{"formula": "SrAgGaSn₂", "sg": "I-4m2, No. 119", "xc": "r2SCAN", "cell volume V (Z = 2) [Å³]": 261.8}